{"compound": "PtSnSr", "space_group": "P4/nmm", "method": "SevenNet-l3i5 (machine-learned potential)", "unit-cell volume [Å³]": 168.8, "number of atoms in the cell": 6}
{"compound": "CsHgRbTe", "space_group": "F-43m", "method": "rMS-RPBEl", "unit cell volume (16 atoms) [Å³]": 775.6}
{"compound": "β-GaLiO₂", "method": "MACE-MPA-0+D3(BJ) (machine-learned potential)", "cell volume V [Å³]": 174.7, "number of atoms in the cell": 16}
{"compound": "AgAsF₄", "space_group": "P4/mmm", "method": "SevenNet-l3i5 (machine-learned potential)", "unit-cell volume (6 atoms) [Å³]": 81.48}
{"compound": "CuNbNi₂Ti", "space_group": "Ama2", "method": "GGA-PBEsol", "unit cell volume (40 atoms) [Å³]": 537.8, "volume per atom [Å³]": 13.44}
{"compound": "AlCo₂Ti₂", "space_group": "Immm", "method": "HSE", "unit-cell volume [Å³]": 134.1, "number of formula units Z": 2}
{"compound": "AsPTe₃", "space_group": "P1", "method": "HSE06+D3", "unit-cell volume [Å³]": 276.2, "number of formula units Z": 2, "volume per atom [Å³]": 27.62}
{"compound": "Ag₂Au₇Sn₃", "space_group": "P3m1", "method": "GGA-PBEsol", "volume of the conventional unit cell (Z = 1) [Å³]": 223.6}
{"compound": "Cr₂NiO₆Tc", "space_group": "R3", "method": "r²SCAN+U", "unit cell volume (hexagonal axes) [Å³]": 302.7, "number of formula units Z": 3}
{"compound": "OSc₂Se₂", "space_group": "Pnma", "method": "r²SCAN", "conventional cell volume (20 atoms) [Å³]": 374.0}
{"compound": "Cu2NiO3", "space_group": "C2", "method": "r²SCAN+U", "conventional cell volume (72 atoms) [Å³]": 698.4}
{"compound": "cubic SnTe", "method": "DFT-LDA", "volume of the conventional unit cell (Z = 4) [Å³]": 246.7, "volume per atom [Å³]": 30.84}
{"compound": "PtPbSTe", "space_group": "R3m", "method": "MACE-MPA-0 (machine-learned potential)", "cell volume V (hexagonal axes, Z = 3) [Å³]": 291.9, "volume per atom [Å³]": 24.32}
{"compound": "BaGeO", "space_group": "R-3m", "method": "r²SCAN", "unit cell volume (hexagonal axes, Z = 6) [Å³]": 462.2}
{"compound": "GdH₆NaRb₂", "space_group": "Fm-3m", "method": "r²SCAN", "unit cell volume [Å³]": 751.2, "number of formula units Z": 4}
{"compound": "InNbP2Cl2", "space_group": "P2/m", "method": "PBE+D3(BJ)", "unit cell volume [Å³]": 132.1, "number of atoms in the cell": 6, "volume per atom [Å³]": 22.01}
{"compound": "Cu2CoAl2", "space_group": "I4/mmm", "method": "HSE", "volume of the unit cell (Z = 2) [Å³]": 134.0, "volume per atom [Å³]": 13.40}
{"compound": "Cl₂HfI₄K₂", "space_group": "C2/m", "method": "r²SCAN", "volume of the unit cell [Å³]": 678.8, "number of atoms in the cell": 18, "volume per atom [Å³]": 37.71}
{"compound": "AlGaS₃", "space_group": "Cm", "method": "GGA-PBEsol", "volume of the conventional unit cell [Å³]": 378.8, "number of atoms in the cell": 20, "volume per atom [Å³]": 18.94}
{"compound": "Co₅Ga₈", "space_group": "P4/mmm", "method": "r²SCAN", "unit-cell volume (13 atoms) [Å³]": 178.4}
{"compound": "ordered K₀.₅Li₀.₅NbO₃", "space_group": "R3", "method": "SevenNet-0 (machine-learned potential)", "cell volume (hexagonal axes, 30 atoms) [Å³]": 472.1}
{"compound": "BiO₁₂P₃Pb₃", "space_group": "Cc", "method": "revTPSS", "cell volume V [Å³]": 1137, "number of formula units Z": 4}
{"compound": "AgGaPd₂", "space_group": "I4/mmm", "method": "HSE03+SOC", "volume of the unit cell [Å³]": 122.4, "number of formula units Z": 2}
{"compound": "Sr4In2Zn6Sn3Ge5", "space_group": "Fmm2", "method": "HSE", "unit cell volume (80 atoms) [Å³]": 1877}